Formula  Method  Valence band offset E_v(film) − E_v(substrate) [eV]  Conduction band offset E_c(film) − E_c(substrate) [eV]
Sr2Ge(010)/CdTe(111)B  r²SCAN+rVV10 with HSE06 band edges  0.35  -0.16
BaCO3(100)/rhombohedral Ga2O3(10-11)  r²SCAN+rVV10 with HSE06 band edges  0.02  1.65